Crystal, Symmetry, Method, Remark, Result, measured
rhombohedral Au4Ti4N3, "R-3m, No. 166", r²SCAN, -, density 11.73 g/cm³; energy above competing phases 31 meV/atom; cohesive energy 5.42 eV/atom; states at Fermi level 0.42 per eV per atom, -
rock-salt titanium(III) nitride, "Fm-3m, No. 225", r²SCAN, -, density 5.42 g/cm³; energy above competing phases -67 meV/atom; cohesive energy 6.68 eV/atom; states at Fermi level 0.41 per eV per atom, "density 5.43 g/cm³ (face-centred cubic), cohesive energy 6.63 eV per atom (cubic, atomization energy from thermochemical data at 298 K)"
"Si–Mg–Sc–O–N glass (24.8 at.% Si, 10.1 at.% Mg, 3.9 at.% Sc, 52.7 at.% O and 8.6 at.% N)", -, a learned potential, -, density 2.679 g/cm³; number density 77.613 atoms/nm³; mean coordination of the cations 4.345, -
"La–Al–O–N glass (34.9 at.% La, 7.7 at.% Al, 44.8 at.% O and 12.6 at.% N)", -, r2SCAN+rVV10, a learned potential made the glass, density 5.843 g/cm³; Young's modulus 79.159 GPa; mean coordination of the cations 5.676; mean bond length 2.386 Å; formation energy -3.067 eV/atom, -
orthorhombic Al5Pt3Sr2, "Ibam, No. 72", r²SCAN, -, density 7.51 g/cm³; energy above competing phases 59 meV/atom; cohesive energy 4.76 eV/atom; states at Fermi level 0.38 per eV per atom, -
hexagonal ZnCuSi, "P63/mmc, No. 194", r²SCAN, -, density 6.09 g/cm³; energy above competing phases 341 meV/atom; cohesive energy 3.08 eV/atom; states at Fermi level 0.30 per eV per atom, -
"La–Hf–Al–Zr–O–N glass (10.8 at.% La, 9.7 at.% Hf, 8.9 at.% Al, 7.8 at.% Zr, 59 at.% O and 3.8 at.% N)", -, r2SCAN+rVV10, a learned potential made the glass, density 6.35 g/cm³, -
La16.5Hf9.9Si7.3Al2.9O63.4 glass, -, r2SCAN+rVV10, a learned potential made the glass, density 6.136 g/cm³; Young's modulus 93.913 GPa; mean coordination of the cations 5.928; mean bond length 2.235 Å; formation energy -3.589 eV/atom, -
hexagonal potassium tetrasilicate, "P63/m, No. 176", r²SCAN, -, density 3.08 g/cm³; energy above competing phases -6 meV/atom; cohesive energy 5.92 eV/atom, K2Si4O9 (phase not stated): density 2.335 g/cm³
amorphous Si53Ge47 oxide, -, r2SCAN+rVV10, a learned potential made the glass, density 2.840 g/cm³; Young's modulus 53.725 GPa; mean coordination of the cations 4.025; mean bond length 1.681 Å; formation energy -2.370 eV/atom, -
colquiriite-type CrCaLiF6, -, r2SCAN+U, -, density 3.23 g/cm³; energy above competing phases -18 meV/atom, -
TiZnAl2, P4/mmm, r²SCAN, -, density 4.62 g/cm³; energy above competing phases -13 meV/atom; cohesive energy 3.76 eV/atom; states at Fermi level 0.30 per eV per atom, -